Computed values

With r2SCAN+rVV10, we obtain for CuCd2GaTe4 (space group I-42m) a (s11 + s12) at T = 0 K of 19.0 1/TPa, an elastic compliance S13 at 0 K of -11.6 1/TPa and an elastic compliance S33 at 0 K of 29.1 1/TPa.

With r2SCAN, we obtain for chalcopyrite MgSiAs2 (space group I-42d) a (s11 + s12) at T = 0 K of 13.4 1/TPa, an elastic compliance S13 at 0 K of -9.41 1/TPa and an elastic compliance S33 at 0 K of 26.5 1/TPa.

With r2SCAN, we obtain for eta-AuSn4 (space group No. 68) an elastic compliance S11 at 0 K of 15.9 1/TPa, an elastic compliance S22 at 0 K of 19.8 1/TPa, an elastic compliance S33 at 0 K of 14.3 1/TPa, an elastic compliance S12 at 0 K of -7.42 1/TPa, an elastic compliance S13 at 0 K of -3.21 1/TPa and an elastic compliance S23 at 0 K of -5.99 1/TPa.

With r2SCAN, we obtain for rhombohedral Zr2Al4C5 (space group No. 166) a (s11 + s12) at T = 0 K of 2.13 1/TPa, an elastic compliance S13 at 0 K of -0.43 1/TPa and an elastic compliance S33 at 0 K of 2.76 1/TPa.